Computed values

Compound, Space group, System, Method, Remark, ω_max(Γ) [1/cm]
rhombohedral ZnIn₄As₄S, R3m, on the lattice of ZnIn4P4S, PBEsol, without LO-TO splitting, 328